DFT results

Within PBE, corundum-type In2O3 (R-3c) (+3.6% biaxial strain in the (0001) plane, other dimensions held) (remark: doubtful) is found to have a total (electronic + ionic) dielectric constant of 18.